Computed values

r2SCAN+D4 run on Hf2TiTe2 (space group No. 139), (001) facet finished: surface energy = 0.16 J/m2
r²SCAN run on Ta2O5 (space group No. 59) finished: elastic constant (C44) = 61.8 GPa, elastic constant (C55) = 65.6 GPa, elastic constant (C66) = 17.8 GPa